Hf2InN in P6_3/mmc, temperature: 300, mass of: N, mass: 56.0 / Boltzmann equation in the hybrid HSE06, with N's mass set to 56 / phonon ⟨Γ/ω⟩ at room temperature (HSE06, BTE, modified mass for one element) 0.46 % / coherence fraction κC/κL at room temperature (HSE06 phonon BTE, one element's mass changed) 0.59 % / 4ph share of the total scattering rate of heat-carrying phonons at room temperature (HSE06 phonon BTE, mass substitution on one element) 8.6 % / phonon mean free path at 50% cumulative lattice thermal conductivity at room temperature (BTE, HSE06, one element's mass changed) 33.1 nm